Computed values

When tetragonal AsAu5 [P4/mmm] is calculated with r2SCAN meta-GGA, the optical dielectric constant (real part, 633 nm) is -16 and the imaginary part of the dielectric function at 633 nm is 12.